Calculated properties

Ga3Ce3Ge2O10S3 [P-62c] by r²SCAN -> spin moment at the Ce site 0.94 μB